Calculated properties

[GGA-PBEsol] trigonal hafnium zirconium vanadium sulfide (HfZrVS6) in P3m1, No. 156 (remark: another spin order may be lower): magnetic moment per formula unit = 1.04 μB
[r2SCAN+rVV10] Li24Zr6O19(O2)5 in Cm: magnetic moment per formula unit = 0.00 μB
[r²SCAN] hexagonal aluminum zirconium nitride (Al2ZrN3) in P63mc, No. 186: magnetic moment per formula unit = 0.00 μB
[LAK] cubic lead iron niobium oxide (Pb2FeNbO6) in Fm-3m, No. 225 (remark: not the ground state): magnetic moment per formula unit = 5.0 μB
[r2SCAN+rVV10] rhombohedral Zn2TeSe in R3m, No. 160: magnetic moment per formula unit = 0.00 μB
[r²SCAN] orthorhombic TiGeO4 in Pmn21, No. 31: magnetic moment per formula unit = 0.00 μB
[vdW-DF3-opt2] hexagonal SiI in P63/mmc, No. 194: magnetic moment per formula unit = 0.00 μB
[r²SCAN] LuFeCo in Cmcm: magnetic moment per formula unit = 3.38 μB
[r2SCANh] monoclinic thallium gallium aluminum nitride (TlGa7Al24N32) in Cm, No. 8: magnetic moment per formula unit = 0.00 μB
[r²SCAN] orthorhombic Fe2Rh intermetallic in Cmmm, No. 65: magnetic moment per formula unit = 7.00 μB
[WC] NiCoIn in P63/mmc (remark: another spin order may be lower): magnetic moment per formula unit = 0.96 μB
[r²SCAN] trigonal nickel cobalt germanide (Ni3Co4Ge2) in P-3m1, No. 164 (remark: another spin order may be lower): magnetic moment per formula unit = 7.36 μB
[r²SCAN] wurtzite-stannite Cu2MnGeSe4: magnetic moment per formula unit = 0.00 μB
[vdW-DF2] Ta2MoO6 in P-31m (remark: other calculations of this phase find no net moment): magnetic moment per formula unit = 2.59 μB
[GGA-PBEsol] monoclinic Fe3PdNi2 intermetallic in C2/m, No. 12 (remark: another spin order may be lower): magnetic moment per formula unit = 9.45 μB
[r2SCAN+rVV10] hexagonal Rh2SbTe2 in P63/mmc, No. 194: magnetic moment per formula unit = 0.00 μB
[r2SCAN+rVV10] triclinic BaHPO4·H2O in P1, No. 1: magnetic moment per formula unit = 0.00 μB
[r²SCAN] cubic nickel indium silicide (Ni7InSi16) in Fm-3m, No. 225: magnetic moment per formula unit = 0.00 μB
[r²SCAN] orthorhombic indium aluminum oxide (InAlO3) in Pnma, No. 62: magnetic moment per formula unit = 0.00 μB
[r²SCAN] orthorhombic strontium copper antimonide (SrCu5Sb3) in Cmcm, No. 63: magnetic moment per formula unit = 0.00 μB
[r²SCAN] EuNi2Ga3 in Cmcm: magnetic moment per formula unit = 0.00 μB
[r²SCAN] tetragonal lithium barium manganese antimonide (LiBaMnSb2) in I-4m2, No. 119: magnetic moment per formula unit = 4.0 μB
[r²SCAN] tetragonal WFe2Ir intermetallic in P4/mmm, No. 123: magnetic moment per formula unit = 0.00 μB
[r²SCAN] orthorhombic rubidium mercury fluoride (RbHgF3) in Pnma, No. 62: magnetic moment per formula unit = 0.00 μB
[LDA] monoclinic vanadium telluride (V5Te8) in C2/m, No. 12: magnetic moment per formula unit = 7.73 μB
[r2SCAN+rVV10] LiTlO2 in R-3m: magnetic moment per formula unit = 0.00 μB
[r2SCAN+U] monoclinic cadmium manganese oxide (CdMnO2) in C2/m, No. 12: magnetic moment per formula unit = 0.00 μB
[LDA] trigonal Zr2PdMn3Al2 intermetallic in P3m1, No. 156 (remark: another spin order may be lower): magnetic moment per formula unit = 8.24 μB
[mBEEF] Rb2VBr5 in I4mm (remark: another spin order may be lower): magnetic moment per formula unit = 2.0 μB
[r²SCAN] CeFe2H6 in P6/mmm: magnetic moment per formula unit = 5.87 μB
[r2SCAN+rVV10] spinel MgSc2S4: magnetic moment per formula unit = 0.00 μB
[r²SCAN] Fe6Al2H in Fm-3m: magnetic moment per formula unit = 14.46 μB